CdBeS2 (space group Pmc2_1, orthorhombic) was studied in r2SCAN, where its electronic permittivity equals 5.31, its ionic permittivity equals 3.46, its refractive index equals 2.30, its birefringence equals 0.085, its reflectance below the gap equals 0.156 and its electronic polarisability equals 10.8 Å³ per formula unit.